Simulation summary

r²SCAN predicts that cobalt monogermanide (space group Pm-3m) has a conventional cell volume (Z = 1) of 24.37 Å³.